Simulation summary

When Pm-3m PrCd(100) on Pm-3m BaZrO3(100) is calculated with r²SCAN+rVV10, the d_min (film–substrate) is 2.62 Å and the interfacial dipole shift is 1.06 eV.
We ran r²SCAN+SOC on MgCd₃S₄ [P4̄3m] and found that its energy separation between the VBM and the split-off band is 0.054 eV, its hole-band spin splitting is 1 meV and its conduction-band spin splitting is 0.00 meV.
When Ti3Pd2Pt3 [Immm] is calculated with r2SCAN, the electronic density of states N(EF) with SO coupling is 0.68 per eV per atom.
We ran r2SCAN on a Tb₂CdGe₂(210) slab [P4/mbm] and found that its workfunction is 4.1 eV.
When Rb2AmTe3O12 [R-3m] is calculated with HSE06, the computed band gap is 3.2 eV.
When CaPd₅Sb₃ [Cmcm] is calculated with r2SCAN, the closest Pd–Sb contact distance is 2.60 Å and the closest Ca–Pd contact distance is 3.33 Å.
When Fr₂AgInF₆ [Fm3̄m] is calculated with r2SCAN, the E_above_hull is 0.0 meV per atom, the density is 6.81 g cm⁻³ and the formation energy per atom including spin-orbit coupling is -2.603 eV per atom.
When Ba₅SrTe₆ [C2/m] is calculated with r²SCAN+rVV10, the computed minimum vertical band gap in the presence of SOC is 2.07 eV.
We ran r2SCAN on RhPt₇ [Fm3̄m] and found that its rhodium electric field gradient (Vzz) is 0.00 ×10²¹ V/m².
When Sc₂(HPO₃)₃ [P6₃/m] is calculated with r2SCAN, the highest polar LO phonon frequency is 2502 cm⁻¹.
When Y₆GaSb₂ [P6̄2m] is calculated with r²SCAN+rVV10, the magnetic moment on the gallium atom is -0.10 Bohr magnetons.
We ran r2SCAN on ScMgRhZn [F4̄3m] and found that its stiffness coefficient c11 is 135 GPa, its stiffness coefficient c12 is 87.5 GPa and its stiffness coefficient c44 is 54.5 GPa.